Calculated properties

## barium squarate (BaC₄O₄) (I4/mcm, No. 140)
r²SCAN results
modulus of rigidity (G): 20 GPa
tensile modulus: 52 GPa

## CdAg₃Na₃Br₈ (R-3m, No. 166)
r2SCAN+rVV10 results
V/N: 26.0 Å3/atom

## ordered In₀.₅Al₀.₅Te (Cm, No. 8)
LDA results
V/N: 29.4 Å3/atom

## ordered Ba₀.₅Ca₀.₅ (P4/nmm, No. 129)
r²SCAN results
modulus of rigidity (G): 6.2 GPa
tensile modulus: 15.6 GPa
lateral contraction ratio ν: 0.26
mass density: 2.68 g cm⁻³
K: 11.0 GPa
universal anisotropy index (5G_V/GR + KV/KR − 6): 3.7